Simulation summary

1. Pb2InF7 in Cm: r2SCAN+rVV10 net spin moment 0.00 μB/atom
2. metaboric acid (HBO2) in P2_12_12_1, #19: r²SCAN volumetric mass density 2.58 g/cm³, energy above the convex hull of competing phases 40 meV atom⁻¹; vs measured: HBO2 (cubic, P-43n): density 2.487 g/cm³ (single crystal)
3. Al5P4As in Imm2, -3% uniaxial strain along [100], other dimensions held: GGA-PBEsol (remark: doubtful) static εr 10.6
4. SrBiO2Br in Cmcm: HSE net spin moment 0.00 μB/atom